Simulation summary

compound; space group; method; result
Ba3Ag2In9 intermetallic; Immm; r2SCAN meta-GGA; "number of electrons in occupied 5p states per Ba atom 5.9; barium 5p band centre (filled states only, Fermi level at zero) -13.83 eV; number of electrons in occupied 4d states per Ag atom 9.8; silver 4d band centre (filled states only, Fermi level at zero) -4.85 eV; number of electrons in occupied 5s states per In atom 1.2; indium 5s band centre (filled states only, Fermi level at zero) -5.55 eV"
Ca(BC4N4)2·3H2O; P-1; r2SCAN+rVV10; "number of electrons in occupied 2p states per N atom 3.5; mean energy of the filled nitrogen 2p states measured from the valence band edge -1.74 eV; number of electrons in occupied 1s states per H atom 0.3; mean energy of the filled hydrogen 1s states measured from the valence band edge -5.73 eV"